DFT-r2SCAN run on In3 La2 Mg1 Zn4 (space group P-4m2) finished: average QTAIM charge of La = 1.45 e, average QTAIM charge of Mg = 1.40 e, average QTAIM charge of Zn = -0.65 e, average QTAIM charge of In = -0.56 e
r²SCAN+rVV10 run on C8H16N2O3 (space group P-1) finished: average QTAIM charge of C = 0.47 e, average QTAIM charge of H = 0.17 e, average QTAIM charge of O = -1.26 e, average QTAIM charge of N = -1.32 e
DFT-r2SCAN run on Ag5 Sn3 Sr2 (space group Ibam) finished: average QTAIM charge of Sr = 1.43 e, average QTAIM charge of Ag = -0.45 e, average QTAIM charge of Sn = -0.20 e
r²SCAN+rVV10 run on Rb6H2I3Br (space group C2/m) finished: average QTAIM charge of Rb = 0.81 e, average QTAIM charge of H = -0.79 e, average QTAIM charge of I = -0.81 e, average QTAIM charge of Br = -0.84 e
r²SCAN+U run on F6 Fe1 Fr1 Ni1 (space group Imma) finished: average QTAIM charge of Fr = 0.96 e, average QTAIM charge of Ni = 1.52 e, average QTAIM charge of Fe = 2.15 e, average QTAIM charge of F = -0.77 e
DFT-r2SCAN run on Cs1 O6 Se2 Y1 (space group Pa-3) finished: average QTAIM charge of Cs = 0.88 e, average QTAIM charge of Y = 2.33 e, average QTAIM charge of Se = 2.08 e, average QTAIM charge of O = -1.23 e
r²SCAN+rVV10 run on Au1 Ba2 N1 Rh1 (space group P4/mmm) finished: average QTAIM charge of Ba = 1.28 e, average QTAIM charge of Rh = -0.24 e, average QTAIM charge of Au = -1.03 e, average QTAIM charge of N = -1.29 e
DFT-r2SCAN run on B2 Mg1 Rh3 (space group P6/mmm) finished: average QTAIM charge of Mg = 1.63 e, average QTAIM charge of Rh = -0.55 e, average QTAIM charge of B = 0.01 e
r²SCAN+rVV10 run on C12H36GaI3O6S6 (space group R-3) finished: average QTAIM charge of Ga = 2.08 e, average QTAIM charge of H = 0.10 e, average QTAIM charge of C = -0.23 e, average QTAIM charge of O = -1.32 e, average QTAIM charge of S = 1.20 e, average QTAIM charge of I = -0.73 e
DFT-r2SCAN run on TiCuSi2 (space group P4/nmm) finished: average QTAIM charge of Ti = 1.31 e, average QTAIM charge of Cu = -0.27 e, average QTAIM charge of Si = -0.52 e
DFT-r2SCAN run on Mo6 Nb5 Sc1 (space group Immm) finished: average QTAIM charge of Sc = 1.36 e, average QTAIM charge of Nb = 0.51 e, average QTAIM charge of Mo = -0.65 e
r²SCAN+U run on Fr2CrH4F10 (space group P21/c) finished: average QTAIM charge of Fr = 0.97 e, average QTAIM charge of Cr = 2.33 e, average QTAIM charge of H = 0.75 e, average QTAIM charge of F = -0.73 e
DFT-r2SCAN run on P1 Sc4 Si1 Te2 (space group P2/m) finished: average QTAIM charge of Sc = 1.62 e, average QTAIM charge of Si = -1.97 e, average QTAIM charge of P = -1.90 e, average QTAIM charge of Te = -1.30 e
r²SCAN+rVV10 run on C12H17NO7 (space group C2) finished: average QTAIM charge of C = 0.67 e, average QTAIM charge of H = 0.08 e, average QTAIM charge of O = -1.16 e, average QTAIM charge of N = -1.29 e
DFT-r2SCAN run on Pt1 Sc1 (space group Cmcm) finished: average QTAIM charge of Sc = 1.66 e, average QTAIM charge of Pt = -1.66 e
r²SCAN+rVV10 run on Br6 Na2 Pt1 (space group P21/c) finished: average QTAIM charge of Na = 0.89 e, average QTAIM charge of Pt = 0.66 e, average QTAIM charge of Br = -0.40 e
DFT-r2SCAN run on Ag1 Ga1 Ge2 Sr1 (space group I-4m2) finished: average QTAIM charge of Sr = 1.41 e, average QTAIM charge of Ag = -0.32 e, average QTAIM charge of Ga = 0.06 e, average QTAIM charge of Ge = -0.58 e
DFT-r2SCAN run on As4 Pd4 Sr3 (space group Pmmm) finished: average QTAIM charge of Sr = 1.43 e, average QTAIM charge of Pd = -0.46 e, average QTAIM charge of As = -0.62 e
r²SCAN+rVV10 run on KTlCaCl6 (space group P-31c) finished: average QTAIM charge of K = 0.88 e, average QTAIM charge of Tl = 1.41 e, average QTAIM charge of Ca = 1.60 e, average QTAIM charge of Cl = -0.65 e
DFT-r2SCAN run on Ge1 Ru1 Sc1 (space group P-62m) finished: average QTAIM charge of Sc = 1.58 e, average QTAIM charge of Ru = -0.81 e, average QTAIM charge of Ge = -0.77 e
r²SCAN+rVV10 run on Ba5 Bi5 In4 (space group P4nc) finished: average QTAIM charge of Ba = 1.25 e, average QTAIM charge of In = -0.12 e, average QTAIM charge of Bi = -1.16 e
DFT-r2SCAN run on Ir1 Mg3 Zn2 (space group P2/m) finished: average QTAIM charge of Mg = 1.58 e, average QTAIM charge of Ir = -2.49 e, average QTAIM charge of Zn = -1.13 e
DFT-r2SCAN run on Ba2 Cu3 S6 V1 (space group C2/c) finished: average QTAIM charge of Ba = 1.55 e, average QTAIM charge of Cu = 0.47 e, average QTAIM charge of V = 1.51 e, average QTAIM charge of S = -1.00 e
DFT-r2SCAN run on Bi1 S4 Sc8 (space group I4/m) finished: average QTAIM charge of Bi = -1.92 e, average QTAIM charge of Sc = 1.17 e, average QTAIM charge of S = -1.87 e
r²SCAN+rVV10 run on YScSb2 (space group Pmmn) finished: average QTAIM charge of Y = 1.72 e, average QTAIM charge of Sc = 1.60 e, average QTAIM charge of Sb = -1.66 e
DFT-r2SCAN run on Mn3VS8 (space group P63mc) finished: average QTAIM charge of Mn = 1.33 e, average QTAIM charge of V = 1.60 e, average QTAIM charge of S = -0.70 e
r²SCAN+rVV10 run on Ag1 I4 (space group P1) finished: average QTAIM charge of Ag = 0.35 e, average QTAIM charge of I = -0.09 e
DFT-r2SCAN run on Bi1 Ge1 O4 Rb1 (space group P21/m) finished: average QTAIM charge of Rb = 0.88 e, average QTAIM charge of Bi = 1.91 e, average QTAIM charge of Ge = 2.38 e, average QTAIM charge of O = -1.29 e
DFT-r2SCAN run on Bi3 Mg8 Rh2 (space group Cmmm) finished: average QTAIM charge of Mg = 1.46 e, average QTAIM charge of Rh = -3.53 e, average QTAIM charge of Bi = -1.53 e
r²SCAN+U run on Ni6OF11 (space group Pm) finished: average QTAIM charge of Ni = 1.51 e, average QTAIM charge of O = -0.77 e, average QTAIM charge of F = -0.75 e
DFT-r2SCAN run on Al4 Ca1 Pt1 (space group Cmcm) finished: average QTAIM charge of Ca = 1.32 e, average QTAIM charge of Pt = -4.23 e, average QTAIM charge of Al = 0.73 e
DFT-r2SCAN run on Au3 La1 O12 Sc4 (space group Im-3) finished: average QTAIM charge of La = 2.15 e, average QTAIM charge of Au = 1.16 e, average QTAIM charge of Sc = 2.12 e, average QTAIM charge of O = -1.18 e